Computed values

| crystal | symmetry | functional | remark | result |
|---|---|---|---|---|
| rhombohedral titanium dibromide | R3m, no. 160 | r²SCAN+D3(BJ) | - | unit cell volume (hexagonal axes) 203.6 Å³; number of atoms in the cell 9 |
| trigonal Si2GeSn | P3m1, no. 156 | PET-OMat-S (machine-learned potential) | - | unit cell volume 98.90 Å³; number of formula units Z 1; volume per atom 24.73 Å³ |
| rhombohedral YScIn2N4 | R3m, no. 160 | DFT (r2SCAN) | - | unit cell volume (hexagonal axes) 308.5 Å³; number of atoms in the cell 24 |
| CsCl-type ZnTi | - | DFT (PBEsol) | - | unit cell volume 29.78 Å³; number of atoms in the cell 2 |
| cubic VCo2Pb | Fm-3m, no. 225 | DFT (r2SCAN) | - | unit cell volume (16 atoms) 224.7 Å³; volume per atom 14.05 Å³ |
| tetragonal NaLiBe2Sb2 | P4mm, no. 99 | PET-OMAD-S (machine-learned potential) | - | unit cell volume 117.2 Å³; number of atoms in the cell 6 |
| orthorhombic KAuSn | Pnma, no. 62 | DFT (r2SCAN) | - | unit cell volume (Z = 4) 321.1 Å³ |
| NaCdF3 | R-3 | DFT (r2SCAN) | - | unit cell volume (hexagonal axes, Z = 6) 429.3 Å³ |
| monoclinic Pd2GeS6 | C2/m, no. 12 | rev-vdW-DF2 | - | unit cell volume (18 atoms) 348.1 Å³; volume per atom 19.34 Å³ |
| tetragonal Ga2AlSb3 | I-4m2, no. 119 | DFT (r2SCAN) | - | unit cell volume 349.2 Å³; number of atoms in the cell 12 |
| trigonal In5GaSb5As | P3m1, no. 156 | PBEsol+D3 | - | unit cell volume 380.7 Å³; number of atoms in the cell 12 |
| monoclinic Sr2TeBr2 | C2/m, no. 12 | MACE-MPA-0+D3(BJ) (machine-learned potential) | - | unit cell volume 363.9 Å³; number of formula units Z 2 |
| Pb3O2Br2 | Pnma | DFT (r2SCAN) | - | unit cell volume (Z = 4) 733.6 Å³ |
| orthorhombic antimony monohydride | Aem2, no. 39 | MACE-MPA-0+D3(BJ) (machine-learned potential) | - | unit cell volume 163.0 Å³; number of atoms in the cell 8 |
| rhombohedral ScTi6Ru7 | R-3, no. 148 | DFT (r2SCAN) | - | unit cell volume (hexagonal axes, 42 atoms) 615.7 Å³ |
| InPS3 | Immm | hybrid DFT (HSE06) | - | unit cell volume (Z = 4) 518.4 Å³ |
| HfSnTe3S | Pm | PBE+D3(BJ) | - | unit cell volume 175.1 Å³; number of formula units Z 1; volume per atom 29.19 Å³ |
| monoclinic Sn2H2Cl4 | P2_1/c, no. 14 | r²SCAN+rVV10 | - | unit cell volume 393.3 Å³; number of formula units Z 2 |
| orthorhombic Ti2Pb | Cmcm, no. 63 | hybrid DFT (HSE06) | doubtful: it relaxed to a cell whose proportions differ from the given one's by over 8% | unit cell volume 226.6 Å³; number of atoms in the cell 12 |
| trigonal MgCdSTe | P3m1, no. 156 | DFT (PBEsol) | - | unit cell volume 114.1 Å³; number of formula units Z 1 |
| triclinic HfSe4Br2Cl4 | P-1, no. 2 | r²SCAN+rVV10 | - | unit cell volume (11 atoms) 320.4 Å³ |
| GaAl2N3 | P-3m1 | DFT (PBEsol) | - | unit cell volume (6 atoms) 51.95 Å³; volume per atom 8.659 Å³ |
| palmierite-type strontium phosphate | - | vdW-DF2 | - | unit cell volume (hexagonal axes) 532.0 Å³; number of atoms in the cell 39 |
| In3Al2Sb5 | I-4m2 | DFT (PBEsol) | - | unit cell volume 646.7 Å³; number of atoms in the cell 20 |
| tetragonal TiCoPtAl | P4_222, no. 93 | MS-PBEl | - | unit cell volume 219.6 Å³; number of formula units Z 4 |
| trigonal Fe3Ir6GeSi2 | P-3m1, no. 164 | DFT (PBEsol) | - | unit cell volume (Z = 1) 157.7 Å³ |
| X2-Lu2SiO5 | C2/c | DFT (r2SCAN) | - | unit cell volume 819.2 Å³; number of atoms in the cell 64 |
| orthorhombic HfGe6C7 | Imm2, no. 44 | DFT (PBEsol) | - | unit cell volume 348.1 Å³; number of formula units Z 2 |
| cubic LiTlGe7 | P-43m, no. 215 | DFT (r2SCAN) | - | unit cell volume (9 atoms) 207.1 Å³ |
| Sn5Se4 | P21/c | r²SCAN+rVV10 | - | unit cell volume (18 atoms) 518.9 Å³; volume per atom 28.83 Å³ |
| rhombohedral In2Ga3N5 | R3m, no. 160 | DFT (PBEsol) | - | unit cell volume (hexagonal axes) 389.4 Å³; number of formula units Z 3; volume per atom 12.98 Å³ |
| orthorhombic MgGa2GeN4 | Pmm2, no. 25 | DFT-LDA | - | unit cell volume (8 atoms) 91.89 Å³ |